Calculated properties

According to r2SCAN meta-GGA, SiTi in Fm-3m, no. 225 has a cell volume of 131.8 Å³ and a number of formula units Z of 4.

At the GGA-PBEsol level, CsTlPtCl3Br3 in R3m shows a unit cell volume (hexagonal axes, 27 atoms) of 794.4 Å³.